First-principles data

Q: What does HSE06 give for K2IrO4 (space group C2/m)?
A: The calculated band gap is 1.4 eV.

Q: What does r²SCAN give for LaGa2Al4 (space group Cmmm)?
A: The interband ε2 (0.5 eV) is 97, the interband ε2 (0.75 eV) is 78, the interband ε2 (1 eV) is 63, the interband ε2 (1.25 eV) is 51, the interband ε2 (1.5 eV) is 40 and the interband ε2 (2 eV) is 37.

Task: estimate the r²SCAN result for CaLaNiRh intermetallic (space group No. 38).
Answer: electrons per atom (filled shells, Rh 4d) 8.6 and band centre from the Fermi level (filled shells, Rh 4d) -2.28 eV

Task: estimate the HISS result for CdAgNaSiTe4 (space group No. 82) (remark: without LO-TO splitting).
Answer: top optical phonon 373 cm-1

Q: What does r²SCAN give for ScMn6Ga6 (space group Imm2)?
A: The nearest neighbours (Mn–Mn) is 2.52 Å, the nearest neighbours (Mn–Ga) is 2.57 Å and the nearest neighbours (Sc–Ga) is 2.87 Å.

Q: What does r²SCAN give for Hg3STe2 (space group No. 5) (C2 ordering, 48% unlike pairs)?
A: The mean electron mass is 0.60 m_e.

Task: estimate the r2SCAN+rVV10 result for C9H6AuClN3PS3 (space group No. 2).
Answer: nearest neighbours (C–H) 1.08 Å, nearest neighbours (C–N) 1.31 Å, nearest neighbours (C–S) 1.70 Å, nearest neighbours (C–P) 1.80 Å, nearest neighbours (Au–P) 2.21 Å and nearest neighbours (Au–Cl) 2.32 Å

Q: What does r²SCAN give for AgPuP2O8 (space group No. 2)?
A: The electron mass (at 3° from b) is 6.5 m_e.

Task: estimate the r²SCAN result for PbFCl-type lanthanum fluoride selenide (space group No. 129).
Answer: bulk modulus 88 GPa

Task: estimate the r²SCAN result for Ca3Si8P14 (space group No. 14).
Answer: shear modulus 38.4 GPa, Young's modulus 93.4 GPa, Poisson ratio 0.21, density 2.51 g/cm³, hydrostatic bulk modulus 53.8 GPa and universal anisotropy index 0.48

Task: estimate the GW (G₀W₀@r2SCAN) result for In2SeS2 (space group No. 164).
Answer: calculated band gap 1.2 eV

Q: What does r²SCAN give for Zr3Au2Zn9 intermetallic (space group No. 71)?
A: The calculated band gap is 0.0 eV.

Q: What does r2SCAN+rVV10 with HSE06 band edges give for interstitial H in Mg3ZnTe4 (space group P-43m) (in the growth that favours it most)?
A: The formation energy with Fermi level in mid gap is 1.89 eV.

Q: What does r²SCAN give for Ba2Mg5Zn4 intermetallic (space group No. 12)?
A: The elastic constant (C11) is 63.0 GPa, the elastic constant (C12) is 30.8 GPa, the elastic constant (C13) is 15.8 GPa, the elastic constant (C23) is 16.7 GPa and the elastic constant (C33) is 59.1 GPa.

Q: What does r²SCAN give for Mn3Fe3P4O16 (space group No. 2) (remark: the magnetic order is undecided)?
A: The net moment is 0.1 μB/atom.

Task: estimate the MACE-MPA-0 (machine-learned potential) result for cubic Laves phase Cr2Nb (under biaxial strain of +1.5% in the (001) plane).
Answer: energy relative to the unstrained cell 4.851 meV/atom and mean in-plane stress, positive in tension 3.666 GPa

Q: What does perturbation theory (r2SCAN) give for aluminum monotelluride (AlTe) (space group No. 194)?
A: The electronic permittivity, as AMSET was given it is 7.1.

Task: estimate the r²SCAN result for RbPH2 (space group No. 15).
Answer: energy above hull 0.0 meV/atom, cohesive energy 2.56 eV/atom and density 2.17 g/cm³

Q: What does r2SCAN with HSE06 band edges give for the point defect F_i in Ca5B3O9F (space group No. 8) (at the allowed chemical potentials that minimize its formation energy) (remark: further charges may be stable)?
A: The formation energy with Fermi level in mid gap is 0.57 eV.

Task: estimate the HSE06 result for GaHgSbS (space group No. 160) (remark: doubtful: the gap is so narrow that the bands may be inverted).
Answer: mean electron mass 0.05 m_e

Task: estimate the r²SCAN result for Ti3Ni4 (space group R-3).
Answer: resistivity times mean free path along worst axis 20.7 ×10⁻¹⁶ Ω m²

Q: What does r²SCAN give for NbBa2SbO6 (space group No. 59)?
A: The electrons per atom (filled shells, Ba 5p) is 5.9, the band centre from the valence band top (filled shells, Ba 5p) is -12.46 eV, the electrons per atom (filled shells, Nb 4d) is 2.6, the band centre from the valence band top (filled shells, Nb 4d) is -4.67 eV, the electrons per atom (filled shells, Sb 5s) is 1.5 and the band centre from the valence band top (filled shells, Sb 5s) is -6.44 eV.

Q: What does r2SCAN+rVV10 give for tetragonal SnO2(100) with an orthorhombic Pd2B(010) overlayer (remark: this method failed a lab check: work of separation)?
A: The work of separation is 2.73 J/m².

Task: estimate the r²SCAN result for the (010) facet of WMo3 intermetallic (space group No. 63) (WMo3 termination above WMo3).
Answer: surface energy 3.1 J/m2